Simulation summary

[r2SCAN with HSE06 band edges] Sr2Al6O11 (Pnnm), La on Sr's site, site 4g at 0.38 0.64 0, in the growth that favours it most (remark: further charges may be stable): E_f(q = +1, EF = E_VBM) = -3.87 eV
[r2SCAN] titanium tin oxide TiSnO4 (I-4m2, no. 119): static k value = 52.9
[HSE06] In4AsPSb2 (I-4): mean atomic volume = 30.8 Å^3/atom
[r2SCAN] lithium rhodium hydride Li3RhH4 (Cmcm, no. 63): elastic modulus c11 = 68.6 GPa, elastic modulus c12 = 29.3 GPa, elastic modulus c13 = 22.6 GPa, elastic modulus c22 = 90.5 GPa, elastic modulus c23 = 9.2 GPa, elastic modulus c33 = 93.9 GPa
[r2SCAN] Gd2HfS5 (Pnma): formation enthalpy = -2.16 eV atom⁻¹
[HSE06 + SOC] orthorhombic-I hafnia (Pbca, no. 61), conduction-band electrons: Seebeck coefficient S at T = 600 K and doping concentration 1e+18 cm⁻³ = -717 μV/K, Seebeck coefficient S at T = 600 K and doping concentration 1e+19 cm⁻³ = -519 μV/K, Seebeck coefficient S at T = 600 K and doping concentration 1e+20 cm⁻³ = -321 μV/K, Seebeck coefficient S at T = 600 K and doping concentration 1e+21 cm⁻³ = -135 μV/K
[r2SCAN] TiV5 intermetallic (P-1, no. 2), (001) surface plane: surface energy per unit area = 2.42 J/m2
[r2SCAN with hybrid band edges] amorphous Ge0.8Ba0.2O1.8 on GaN (remark: a learned potential made the glass; this method failed a lab check: barrier for electrons): conduction band offset (CBO, the insulator relative to the semiconductor) = 1.199 eV
[r2SCAN] CuAcIO6 (C2, no. 5): valence-band effective DOS at 300 K = 4.1e+20 per cm³, energy offset ΔE to the next same-spin valence band = 1.03 eV, energy distance to the opposite-spin VBM = 0.54 eV
[r2SCAN+rVV10] rubidium scandium antimonide Rb3ScSb2 (Ibam, no. 72): energy above the convex hull = 0.0 meV per atom, cohesive energy per atom = 2.81 eV atom⁻¹, crystallographic density Dx = 3.53 g cm⁻³, ΔHf (incl. SOC) = -0.756 eV atom⁻¹
[PET-OMAD-S (machine-learned potential)] W2Ca3BaO6F8 (P1, no. 1): G_Hill = 15.40 GPa, E_VRH = 41.25 GPa, maximum phonon frequency at Γ (simulation cell) = 953.9 cm^-1, Poisson's ratio νH in the Hill approximation = 0.339, speed of sound (longitudinal, polycrystalline) = 3.529 km s⁻¹, shear sound speed (polycrystalline) = 1.741 km s⁻¹
[r2SCAN] TaW3Mo2 intermetallic (Cmm2, no. 35): λe-ph = 0.260, electron mean free path λ (300 K) = 16.86 nm
[r2SCAN+rVV10] PdSeI2 (P-1, no. 2), (001) surface plane: surface energy per unit area = 0.18 J/m2
[r2SCAN+U+rVV10] BaCrSn2F8 (P-1), at 300 K: size of cubic forces relative to harmonic forces in per cent for classical thermal motion = 22, % of heat-carrying phonon scattering from 4ph processes = 13, coherence contribution to lattice thermal conductivity in percent = 33
[r2SCAN] nickel iridium antimonide NiIr3Sb8 (P2/m, no. 10): ε2 at 3 eV excluding the intraband (Drude) term = 25, ε2 at 5 eV excluding the intraband (Drude) term = 11
[r2SCAN] potassium thulium vanadium oxide K3TmV2O8 (P-3m1, no. 164): electron DOS effective mass = 2.9 m_0, conduction-band effective DOS at 300 K = 1.2e+20 per cm³, CB1–CB2 separation = 0.00 eV, hole mass = 3.2 m_0, valence band DOS mass = 9.2 m_0, valence-band effective DOS at 300 K = 7e+20 per cm³
[r2SCAN] barium nickel platinum nitride Ba2NiPtN (P4/mmm, no. 123): D(EF) with spin-orbit interaction = 0.32 per eV per atom
[r2SCAN] Ni6Co3S8 (Imm2): density of states at the Fermi level = 0.63 per eV per atom
[r2SCAN with HSE06 band edges] PbUO8Se2 (Pmc21, no. 26), oxygen monovacancy, crystallographic site 4c, frac. coords. [0.35, 0.35, 0.61] (remark: further charges may be stable): transition level (+2/0) above Ev = 1.88 eV, transition level (+2/0) below Ec = 1.67 eV
[r2SCAN] CaPtSn intermetallic (Pnma, no. 62) (remark: without LO-TO splitting): top zone-centre optical mode = 210 cm^-1
[r2SCAN] MgNi6Al8 intermetallic (R-3, no. 148): incompressibility = 134 GPa
[HSE06] HZO (HfZrO4) (Pc, no. 7), strontium–lanthanum defect pair (Sr_Hf–La_Hf), alloy with ordered site occupancy (remark: the host may rearrange around La_Hf–Sr_Hf(+2); the host may rearrange around La_Hf(+2); the host may rearrange around Sr_Hf(+2)): complex binding energy for Fermi level at the host's own trapped hole's level (positive means attraction) = -0.26 eV
[r2SCAN] RhPuF6 (R-3): net spin moment = 0.62 Bohr magnetons per atom
[PBEsol] potassium gold telluride KAuTe2 (P4/mbm, no. 127) (remark: doubtful): harmonic mean of the directional hole effective masses = 1.094 m_0